Computed values

[r²SCAN] YPaC2 (space group R-3m), (10-14) surface (remark: on (10−14), next to C, Pa and Y): r2SCAN dissociative adsorption energy of N2 (adjacent fragments) = -2.15 eV
[r²SCAN] Mo2Co2BeSi (space group Cmcm), (130) surface (remark: on (130), next to Be, Co and Mo): r2SCAN dissociative adsorption energy of N2 (adjacent fragments) = -3.16 eV